With r²SCAN, we obtain for SrMgP2O7 (space group P21/c) (at 300 K) a phonon frequency below which 50% of the heat is carried for a grain size of 100 nm of 66 cm-1 and a phonon frequency below which 90% of the heat is carried for a grain size of 100 nm of 225 cm-1.

Calculations on Pb_In (site 2 of 3) in ordered Sc0.625In0.375N (space group P4mm, No. 99) (Pb doping level: 16.7%) with DFT-LDA yield a calculated gap between the highest occupied and lowest unoccupied levels of 0.000 eV.

Calculations on Bi2ClInO4 (space group P4/mmm, No. 123) with r²SCAN yield an occupation n_6s per Bi atom of 1.7, a centre of gravity of the occupied Bi 6s states with respect to the top of the valence band of -8.36 eV, an occupation n_6p per Bi atom of 1.4, a centre of gravity of the occupied Bi 6p states with respect to the top of the valence band of -3.45 eV, an occupation n_5s per In atom of 0.6 and a centre of gravity of the occupied In 5s states with respect to the top of the valence band of -5.04 eV.

Calculations on Be on Ga's site next to F on O's site in beta-Ga2O3 (space group C2/m) with r²SCAN yield a lowest energy found at a separation of 3.3 Å relative to the nearest-neighbor pair (charge state 0) of 0.74 eV, a lowest energy found at a separation of 3.55 Å relative to the nearest-neighbor pair (charge state 0) of 0.78 eV, a lowest energy found at a separation of 4.29 Å relative to the nearest-neighbor pair (charge state 0) of 0.70 eV and a lowest energy found at a separation of 4.49 Å relative to the nearest-neighbor pair (charge state 0) of 0.82 eV.